Calculated properties

1. orthorhombic Mo2C: r2SCAN unscreened plasma energy of free electrons 4.64 eV, least unscreened plasma energy over polarisations 4.10 eV, sunlight absorbed by an opaque piece 37 %, daylight through a 10 nm film 16 %, width of hyperbolic range 0.00 eV, mean interband ε2 from 800 to 2500 nm 53
2. MgSn6Ge7Te14 in R3: r2SCAN+rVV10 volume 29.0 Å³ per atom
3. ZnIn5Ga in C2/c: r2SCAN states at the Fermi level per eV per atom of its element (Zn 3d) 0.009, states at the Fermi level per eV per atom of its element (In 5s) 0.12, states at the Fermi level per eV per atom of its element (In 5p) 0.30, states at the Fermi level per eV per atom of its element (Ga 4s) 0.10, states at the Fermi level per eV per atom of its element (Ga 4p) 0.38
4. CrZn12 in I4/mmm: r2SCAN magnetisation 0.20 T, spin polarisation at Fermi level 8 %